When NbTa4Mo (C2/m) (keeping the NbW4Mo lattice) is calculated with PBEsol, the bulk modulus is 285 GPa. When Mn2Zn6Ga (Fmmm) is calculated with r²SCAN, the bulk modulus is 90 GPa.